Computed values

Q: What does GGA-PBEsol give for VCr2C2H [P-3m1]?
A: The unit cell volume (6 atoms) is 47.16 Å³.

Task: estimate the LDA result for Cu4MoWSe8 [I-4m2].
Answer: unit cell volume 625.6 Å³ and number of formula units Z 2

Q: What does SevenNet-0 (machine-learned potential) give for Ti2V2WMo [C2/m]?
A: The unit cell volume is 193.7 Å³ and the number of formula units Z is 2.

Q: What does r²SCAN give for Cs5Ca10Br2Cl2F21 [C2/m]?
A: The unit cell volume (Z = 4) is 2973 Å³.